Calculated properties

Ra$_3$BaN$_4$H$_4$ (space group I4mm) by r²SCAN -> heat of formation -0.63 eV per atom
Y$_2$BeO$_4$ (space group Pnma) by r²SCAN -> heat of formation -3.53 eV per atom
CaFeAgAs2 (space group P21/c) by HSE06 -> heat of formation -0.58 eV per atom
Ba$_3$UO$_6$ (space group P2$_1$/c) by r²SCAN -> heat of formation -3.29 eV per atom; vs measured: Ba3UO6 (phase not stated): formation enthalpy = -3210.4 kJ/mol (298.15 K, solution calorimetry)